Computed values

In1.5Sc4.5WO12 (space group R-3), randomly substituted solid solution by r²SCAN => ΔH_mix 12.1 meV atom⁻¹, alloy interaction parameter 0.205 eV per shared site, calculated density 5.66 g/cm³, volume expansion relative to Vegard's rule 0.1 %
La0.75Ca0.25VO3 (space group Pnma), randomly substituted solid solution by r2SCAN+U => ΔH_mix -1.6 meV atom⁻¹, alloy interaction parameter -0.043 eV per shared site, calculated density 5.99 g/cm³, volume expansion relative to Vegard's rule 0.2 %